tetragonal Sr2Ba2As2O [No. 139] was studied in r²SCAN+rVV10, where its heat capacity at constant volume (50 K) equals 80.5 J/(mol K), its heat capacity at constant volume (100 K) equals 130.2 J/(mol K), its heat capacity at constant volume (200 K) equals 158.9 J/(mol K), its heat capacity at constant volume (298 K) equals 166.6 J/(mol K), its heat capacity at constant volume (600 K) equals 172.2 J/(mol K) and its heat capacity at constant volume (1000 K) equals 173.6 J/(mol K).

Within DFT-r2SCAN, LiLa2ThS5 [Cmc21] is found to have an E above hull of 60 meV per atom, a cohesive energy (E_coh) of 5.58 eV per atom, a DOS at EF of 0.19 per eV per atom, a γ_band of 3.96 mJ/(mol K²), a crystallographic density Dx of 5.39 g/cc and a ΔEf with SOC of -2.229 eV per atom.

Within DFT-r2SCAN, Ti4Ge3Si [P21/m] is found to have an E above hull of 32 meV per atom, a cohesive energy (E_coh) of 5.04 eV per atom, a DOS at EF of 0.22 per eV per atom, a γ_band of 4.24 mJ/(mol K²) and a crystallographic density Dx of 5.81 g/cc.

Hf2RuGe2 [P4/mbm] was studied in DFT-r2SCAN, where its E above hull equals 38 meV per atom, its cohesive energy (E_coh) equals 6.08 eV per atom, its DOS at EF equals 0.28 per eV per atom, its γ_band equals 3.25 mJ/(mol K²), its crystallographic density Dx equals 11.78 g/cc and its ΔEf with SOC equals -0.729 eV per atom.

Within DFT-r2SCAN, trigonal Mg-Zr-Cu compound Mg3ZrCu8 [No. 156] is found to have an E above hull of 3 meV per atom, a cohesive energy (E_coh) of 3.64 eV per atom, a DOS at EF of 0.56 per eV per atom, a γ_band of 15.8 mJ/(mol K²) and a crystallographic density Dx of 6.57 g/cc.

Within DFT-r2SCAN, tetragonal Sr-Ag-In-Sn compound Sr2Ag4In3Sn [No. 115] is found to have an E above hull of 53 meV per atom, a cohesive energy (E_coh) of 2.88 eV per atom, a DOS at EF of 0.44 per eV per atom, a γ_band of 10.3 mJ/(mol K²), a crystallographic density Dx of 6.95 g/cc and a ΔEf with SOC of -0.333 eV per atom.

cubic europium cadmium oxide (Eu3CdO) [No. 221] was studied in r²SCAN+rVV10, where its E above hull equals 0.0 meV per atom, its cohesive energy (E_coh) equals 3.68 eV per atom, its DOS at EF equals 1.25 per eV per atom, its γ_band equals 14.70 mJ/(mol K²) and its crystallographic density Dx equals 7.75 g/cc.

monoclinic scandium arsenate (ScAsO4) [No. 14] was studied in PET-OMAD-S (machine-learned potential), where its frequency of the lowest Γ-point optical mode (negative values denote imaginary frequencies) equals 114.3 cm⁻¹, its average linear CTE at room temperature equals 5.335 ppm/°C, its Grüneisen γ(300 K) equals 1.031, its isobaric heat capacity at room temperature equals 109.50 J/(mol K) and its entropy S at T = 298.15 K equals 97.14 J/(mol K).

Within DFT-r2SCAN, Zn2In2Sn [P2/m] is found to have an E above hull of 126 meV per atom, a cohesive energy (E_coh) of 2.08 eV per atom, a DOS at EF of 0.38 per eV per atom, a γ_band of 4.55 mJ/(mol K²), a crystallographic density Dx of 7.08 g/cc and a ΔEf with SOC of 0.120 eV per atom.

cubic Ho-Cu-Ag compound HoCu4Ag [No. 216] was studied in DFT-r2SCAN, where its E above hull equals 0.0 meV per atom, its DOS at EF equals 0.56 per eV per atom, its γ_band equals 7.92 mJ/(mol K²) and its crystallographic density Dx equals 9.97 g/cc.

tetragonal hafnium manganese silicide (HfMnSi) [No. 139] was studied in DFT-r2SCAN, where its E above hull equals 61 meV per atom, its cohesive energy (E_coh) equals 5.42 eV per atom, its DOS at EF equals 0.60 per eV per atom, its γ_band equals 4.23 mJ/(mol K²), its crystallographic density Dx equals 9.39 g/cc and its ΔEf with SOC equals -0.665 eV per atom.

La2GeSi [Pmc21] was studied in DFT-r2SCAN, where its E above hull equals 29 meV per atom, its cohesive energy (E_coh) equals 4.96 eV per atom, its DOS at EF equals 0.72 per eV per atom, its γ_band equals 6.76 mJ/(mol K²) and its crystallographic density Dx equals 5.95 g/cc.

Within PBEsol+DMFT, HfZrMo2Ge2 [I4mm] is found to have a Sommerfeld coefficient γ of 9.024 mJ/(mol K²).

Within DFT-r2SCAN, tetragonal WCa2SeO8 [No. 82] is found to have an average linear CTE at room temperature of 11.75 ppm/°C, a Grüneisen γ(300 K) of 1.302, an isobaric heat capacity at room temperature of 224.6 J/(mol K) and an entropy S at T = 298.15 K of 232.9 J/(mol K).

tetragonal Ti6CN2 [No. 136] was studied in PBEsol+DMFT at 600 K with a fixed double counting, where its DMFT magnetic-ion character of the band-edge states (lesser of the two edge values, 0 if there is no gap or a broad band defines it) equals 0.00 % and its electronic heat capacity coefficient by DMFT equals 11.7 mJ/(mol K²).

Within DFT-r2SCAN, hexagonal Sc-Pd-Al compound ScPdAl [No. 189] is found to have an E above hull of 16 meV per atom, a cohesive energy (E_coh) of 4.78 eV per atom, a DOS at EF of 0.69 per eV per atom, a γ_band of 4.92 mJ/(mol K²) and a crystallographic density Dx of 5.65 g/cc.

monoclinic Ta3Bi2RbCs2O12 [No. 11] was studied in r²SCAN+rVV10, harmonic, at constant volume, where its molar heat capacity at constant volume at 298 K (harmonic, r²SCAN) equals 404 J/(mol K).

hexagonal titanium monotelluride (TiTe) [No. 194] was studied in DFT-r2SCAN, where its E above hull equals 57 meV per atom, its cohesive energy (E_coh) equals 4.24 eV per atom, its DOS at EF equals 0.48 per eV per atom, its γ_band equals 2.26 mJ/(mol K²), its crystallographic density Dx equals 6.29 g/cc and its ΔEf with SOC equals -0.755 eV per atom.

hexagonal molybdenum cobalt silicide (Mo2Co3Si) [No. 194] was studied in DFT-r2SCAN, where its E above hull equals 34 meV per atom, its cohesive energy (E_coh) equals 5.20 eV per atom, its DOS at EF equals 1.00 per eV per atom, its γ_band equals 14.16 mJ/(mol K²) and its crystallographic density Dx equals 9.22 g/cc.

Within DFT-r2SCAN, orthorhombic tungsten rhodium boride (W3RhB3) [No. 63] is found to have an E above hull of 11 meV per atom, a cohesive energy (E_coh) of 7.20 eV per atom, a DOS at EF of 0.44 per eV per atom, a γ_band of 7.21 mJ/(mol K²), a crystallographic density Dx of 14.93 g/cc and a ΔEf with SOC of -0.341 eV per atom.

ZrMnCu4 [F-43m] was studied in DFT-r2SCAN, where its E above hull equals 32 meV per atom, its cohesive energy (E_coh) equals 4.21 eV per atom, its DOS at EF equals 0.68 per eV per atom, its γ_band equals 9.60 mJ/(mol K²) and its crystallographic density Dx equals 8.01 g/cc.

monoclinic ordered Hf0.5Ti0.5Pd2 [No. 12] was studied in DFT-r2SCAN, where its E above hull equals 44 meV per atom, its cohesive energy (E_coh) equals 5.30 eV per atom, its DOS at EF equals 0.50 per eV per atom, its γ_band equals 3.54 mJ/(mol K²), its crystallographic density Dx equals 11.28 g/cc and its ΔEf with SOC equals -0.728 eV per atom.

Within PBEsol+DMFT, tetragonal Mg-Zr-Co compound MgZr3Co2(101) [No. 123] (8.8 Å thick) is found to have a Sommerfeld coefficient γ of 22.362 mJ/(mol K²).

Within PBEsol+DMFT, HfNbSe2Te2 [C2/m] (-0.5% biaxial strain in the (100) plane) is found to have a Sommerfeld coefficient γ of 8.532 mJ/(mol K²).